Simulation summary

Co3Cd2B2 [Cmmm]; PET-OMat-S (machine-learned potential); unit cell volume: 166.2 Å³; number of atoms in the cell: 14
NaEu4S5 [I4/m]; r2SCAN+rVV10; unit-cell volume (Z = 2): 491.0 Å³
Cu2MgO3 [Pmmn]; PBE; volume of the unit cell (Z = 2): 125.9 Å³; volume per atom: 10.49 Å³
TiCaN₂ [P4/nmm]; r²SCAN; unit cell volume (8 atoms): 107.4 Å³